## Sc5As4S in I4/m, tetragonal, Sb_{As} center, 1/16 substitution
optB88-vdW results
remark: doubtful: it includes the strain energy of another functional's geometry
substitution energy: 1.3 eV

## stannite-type CdCu2SiTe4, As_{Cd} center, 1/4 substitution
HSE06 hybrid DFT results
substitution energy: 2.4 eV

## AlLa3O6 in Cmc21, orthorhombic, Se_{O} center (site 3 of 4), 1/24 substitution
DFT (PBEsol) results
substitution energy: 3.9 eV

## NaHF2 in Pnnm, orthorhombic, Cd_{Na} center, 1/8 substitution
HSE06 hybrid DFT results
remark: doubtful: it includes the strain energy of another functional's geometry
substitution energy: 4.0 eV

## RuY3Mg7 in P63/mmc, hexagonal, Ni_{Ru} center, 1/4 substitution
BLYP results
remark: doubtful: it includes the strain energy of another functional's geometry
substitution energy: 0.3 eV

## RhSc3 in Pnma, orthorhombic, Lu_{Sc} center (12-fold site), 1/24 substitution
SOGGA results
remark: doubtful: it includes the strain energy of another functional's geometry
substitution energy: 0.1 eV

## Pd3Pt12Ru in P4/mmm, tetragonal, Ga_{Pt} center (site 3 of 5), 1/24 substitution
PET-OMat-S (machine-learned potential) results
substitution energy: -1.5 eV

## Sc4NS in C2/m, monoclinic, Br_{S} center, 1/6 substitution
DFT-LDA results
remark: doubtful: it includes the strain energy of another functional's geometry
substitution energy: 2.4 eV

## post-perovskite MgGeO3 in Cmcm, Sr substituting for Mg, 1 in 6
DFT-LDA results
remark: doubtful: it includes the strain energy of another functional's geometry
substitution energy: 0.6 eV

## ullmannite-type IrSbSe, Fe_{Ir} center, 1/8 substitution
DFT (PBEsol) results
substitution energy: 1.1 eV

## RhNb in P4/mmm, tetragonal, Ti_{Nb} center, 1/16 substitution
r2SCAN+SOC results
remark: doubtful
substitution energy: -0.5 eV

## BaCuZnAl in R3m, Si substituting for Al, 1 in 8
r2SCAN meta-GGA results
substitution energy: 0.0 eV